Simulation summary

Calculations on F substituting for S in K$_{2}$ZnSb(SH)S$_{3}$ (P$\bar{1}$) (site 2i at 0.22 0.61 0.95) with HSE yield a transition level above valence band (+1/-1) of 2.20 eV and a transition level below conduction band (+1/-1) of 1.49 eV. With r2SCAN+rVV10, we obtain for PuI$_{2}$Cl$_{6}$ (C2/c) a field gradient Vzz (I) of 190 ×10²¹ V/m², a field gradient's asymmetry (I) of 0.01, a quadrupole coupling size (I) of 3163 MHz and a highest NQR line (I) of 949 MHz. Calculations on La6BiAs2S3 (C2/m) with r2SCAN+rVV10 yield a volume of 28.4 Å³ per atom. With PBEsol on HSE06 bands, we obtain for holes in MgMoN2 (P63/mmc) a density of states mass of all valleys at 300 K of 0.47 m_e, an effective density of states at 300 K of 0.82 ×10¹⁹ per cm³, a modelled Seebeck coefficient at 1e18 per cm3 at 300 K of 340 μV/K, a modelled highest power factor at 300 K of 19 μW/(cm K²), an electronic permittivity of 10.6 and a static permittivity of 14.7. Calculations on MnGe$_{2}$ (P4/mmm) (spins ferromagnetic) with LDA yield a formation energy of -0.09 eV per atom. Calculations on Ti$_{6}$TaCo$_{5}$ (Immm) with r²SCAN yield an electrons per atom (filled shells, Ti 3d) of 2.9, a band centre from the Fermi level (filled shells, Ti 3d) of -1.98 eV, an electrons per atom (filled shells, Ta 5d) of 4.5, a band centre from the Fermi level (filled shells, Ta 5d) of -1.56 eV, an electrons per atom (filled shells, Co 3d) of 7.8 and a band centre from the Fermi level (filled shells, Co 3d) of -2.39 eV. With r2SCAN+rVV10, we obtain for vacancy-ordered double perovskite Cs$_{2}$PtBr$_{6}$ a mean electron effective mass of 0.57 electron masses. With r²SCAN, we obtain for ScAl3O6 (R3) a volume of 9.2 Å³ per atom. With MACE-MPA-0 (machine-learned potential), we obtain for Ni$_{2}$Co$_{3}$Pd$_{2}$ (C2/m) a lowest optical phonon at the zone centre (negative if imaginary) of 122.8 cm⁻¹. With r²SCAN, we obtain for Hf$_{4}$C$_{3}$N (R$\bar{3}$m) a shear modulus of 201 GPa and a Young's modulus of 476 GPa. Calculations on hole transport in rhombohedral NaAsF$_{6}$ (R$\bar{3}$) with r2SCAN+SOC (remark: The holes are so heavy that they may hop rather than move in bands, which the calculation assumes) yield a Seebeck coefficient at 300 K (doping 1e+18 per cm³) of 934 μV/K, a Seebeck coefficient at 300 K (doping 1e+19 per cm³) of 736 μV/K, a Seebeck coefficient at 300 K (doping 1e+20 per cm³) of 537 μV/K and a Seebeck coefficient at 300 K (doping 1e+21 per cm³) of 340 μV/K. With N12, we obtain for PtIn$_{2}$ (I4/mcm) (on the lattice of RhIn2) (remark: doubtful) a density of states within about 0.2 eV of the Fermi level of 0.454 states/eV per atom. With r²SCAN, we obtain for MgHf2Pd3 (P-3m1) an electrons per atom (filled shells, Hf 5d) of 2.9, a band centre from the Fermi level (filled shells, Hf 5d) of -2.85 eV, an electrons per atom (filled shells, Pd 4d) of 9.2 and a band centre from the Fermi level (filled shells, Pd 4d) of -3.90 eV. Calculations on Cu$_{4}$SiP$_{8}$ (I4$_{1}$/a) with r2SCAN+SOC (remark: The undoped crystal's own electrons and holes change the coefficient by 10 μV/K or more up to 10¹⁸ per cm³ at 900 K, and the second set's often at heavier doping and lower temperature too. Those values hang on the gap, and on giving electrons and holes the same relaxation time. r2SCAN usually makes a gap too narrow. HSE06 gives these bands a gap of 1.91 eV) yield a undoped Seebeck coefficient (a, 900 K) of -85 μV/K and a undoped Seebeck coefficient (c, 900 K) of -187 μV/K. Calculations on Cu$_{2}$GaScS$_{4}$ (I$\bar{4}$2m) with MACE-MPA-0 (machine-learned potential) yield a lowest optical phonon at the zone centre (negative if imaginary) of 66.20 cm⁻¹. With r2SCAN+rVV10, we obtain for Sr$_{2}$IrBiN (P4/mmm) a nearest neighbours (Ir–N) of 1.86 Å, a nearest neighbours (Sr–N) of 2.87 Å and a nearest neighbours (Sr–Bi) of 3.42 Å.